PET-OMat-S (machine-learned potential) predicts that L12 PdPt$_3$ has a Voigt–Reuss–Hill shear modulus of 41.69 GPa, an aggregate Young's modulus Y (VRH) of 117.8 GPa, an elastic stiffness c11 of 251.9 GPa, an elastic stiffness c12 of 211.1 GPa, an elastic stiffness c44 of 67.03 GPa and a Poisson's ratio ν$_H$ in the Hill approximation of 0.413. GGA-PBEsol predicts that cubic K$_3$As [Fm-3m] ((110) in-plane biaxial strain of -1%) has a theoretical bandgap energy of 0.7 eV. r²SCAN+rVV10 gives tetragonal Ag$_2$FeGaTe$_4$ [P-4m2] a conduction-band effective mass of 1.27 m_0. r²SCAN gives monoclinic YSiF$_7$ [P2$_1$] a net magnetic moment μ of 0.0 μB/atom. r²SCAN gives KTlSe [Pnma] a theoretical min. direct gap of 0.95 eV. DD-r²SCANH with spin-orbit coupling predicts that Cs3VO4 [Imm2] has a theoretical bandgap energy of 6.9 eV. r²SCAN gives Ir2NbGa [I4/mmm] a ρ$_{calc}$ of 15.12 g cm⁻³, a formation energy with respect to competing phases of 21 meV atom⁻¹, an energy of cohesion of 6.50 eV atom⁻¹ and a D(E$_F$) of 0.23 per eV per atom. r²SCAN+rVV10 predicts that orthorhombic BiHgO$_2$Cl [Pnma] has a ρ$_{calc}$ of 7.71 g cm⁻³, a formation energy with respect to competing phases of 57 meV atom⁻¹ and an energy of cohesion of 3.08 eV atom⁻¹. HSE06@PBE predicts that SnGa2O4 [Ama2] (+6.75% shear strain between [001] and [100]) has a theoretical E$_g$^dir of 4.080 eV. r²SCAN+rVV10 predicts that orthorhombic BiOAt [Pnma] has a volume per atom of 27 Å3/atom. GGA-PBEsol predicts that zinc-blende GaAs [F-43m] has a compression modulus of 69 GPa. Measurements on it find a bulk modulus of 78.4 GPa (zincblende). r²SCAN predicts that LiYZrO4 [Pca21] has a volume per atom of 13 Å3/atom.